Calculations on MnRu$_{2}$Ta (P4/mmm, #123) with r2SCAN meta-GGA (remark: other calculations of this phase find no net moment) yield a total spin moment of 4.01 μB/formula unit. With HSE06+D3, we obtain for Br$_{4}$CsNbS (C2, #5) a total spin moment of 0.00 μB/formula unit. Calculations on MoSe$_{6}$Zr$_{2}$ (C2/m, #12) with rev-vdW-DF2 (remark: not the ground state) yield a total spin moment of 1.10 μB/formula unit. With r2SCAN meta-GGA, we obtain for F$_{5}$Pu$_{2}$ (Ibam, #72) a total spin moment of 0.00 μB/formula unit. With r2SCAN+U, we obtain for Cl$_{3}$LiV (R3c, #161) a total spin moment of 3.0 μB/formula unit. With r2SCAN meta-GGA, we obtain for Hf$_{7}$P$_{14}$Y$_{6}$ (R$\bar{3}$, #148) a total spin moment of 0.00 μB/formula unit. Calculations on Ni$_{5}$Si (Cmmm, #65) with r2SCAN meta-GGA yield a total spin moment of 1.87 μB/formula unit. Calculations on C$_{21}$Sc$_{17}$Ta$_{4}$Ti$_{4}$ (P$\bar{1}$, #2) with r2SCAN meta-GGA (remark: the magnetic order is undecided) yield a total spin moment of 2.99 μB/formula unit.